First-principles data

Compound	Symmetry	Theory	Result
Zr4TeS3	No. 25	HSE06	unit cell volume 152.1 Å³; number of formula units Z 1
silicon carbide	No. 45	rSCAN	unit cell volume (16 atoms) 159.9 Å³
Co2PAsSe6	No. 8	rev-vdW-DF2	unit cell volume 418.9 Å³; number of formula units Z 2; volume per atom 20.95 Å³
Ir8Ni	I4/mmm	PBEsol	unit cell volume 247.0 Å³; number of atoms in the cell 18